First-principles data

DFT (PBE) gives Cs2O in Pnma a calculated density of 4.19 g/cm³, an E_compound − E_competing phases of 70 meV atom⁻¹ and a cohesive energy per atom of 2.43 eV/atom. In experiments on Cs2O (R-3m), the cohesive energy is 723 kJ/mol (atomization energy of the solid). In experiments on Cs2O (hexagonal, R-3m), the density is 4.65 g/cm³ (298 K).
r2SCAN meta-GGA predicts that MoW₂O₉ in Cmm2 has a calculated density of 5.51 g/cm³ and a cohesive energy per atom of 6.14 eV/atom.
r2SCAN+rVV10 gives MgAs2Br2 in P-3m1 a calculated density of 4.22 g/cm³, an E_compound − E_competing phases of 29 meV atom⁻¹ and a cohesive energy per atom of 3.18 eV/atom.
r2SCAN+D4 gives GeP in Cmmm a calculated density of 4.80 g/cm³ and a density of states at the Fermi level of 0.317 per eV per atom. Experiment gives GeP (tetragonal high-pressure phase (distorted NaCl), quenched, I4mm) a density of 4.9 g/cm³ (X-ray density).
r2SCAN meta-GGA gives NaI₃Br₃ in P1 a calculated density of 4.04 g/cm³, an E_compound − E_competing phases of 18 meV atom⁻¹ and a cohesive energy per atom of 1.81 eV/atom.
r2SCAN meta-GGA predicts that PbCaF₆ in R3̄ has a calculated density of 4.43 g/cm³ and a cohesive energy per atom of 4.18 eV/atom.
r2SCAN meta-GGA gives Co₅O₈ in F4̄3m a calculated density of 5.58 g/cm³, a cohesive energy per atom of 4.78 eV/atom and a density of states at the Fermi level of 0.752 per eV per atom.
r2SCAN meta-GGA predicts that PtNa₂Ge in Cmcm has a calculated density of 5.98 g/cm³, a cohesive energy per atom of 3.23 eV/atom and a density of states at the Fermi level of 0.38 per eV per atom.
r2SCAN meta-GGA gives Sr₂As₂O₃Se₂ in Fdd2 a calculated density of 4.65 g/cm³, an E_compound − E_competing phases of 49 meV atom⁻¹ and a cohesive energy per atom of 4.35 eV/atom.
r2SCAN meta-GGA gives MoW₅Ta₃As in P4/nmm a calculated density of 16.50 g/cm³, a cohesive energy per atom of 7.38 eV/atom and a density of states at the Fermi level of 0.29 per eV per atom.
PBE+U gives MnHPO₃ in R3̄ a calculated density of 2.80 g/cm³.
r2SCAN meta-GGA gives ZnCuHf₂ in Fm3̄m a calculated density of 11.67 g/cm³, a cohesive energy per atom of 4.66 eV/atom and a density of states at the Fermi level of 0.77 per eV per atom.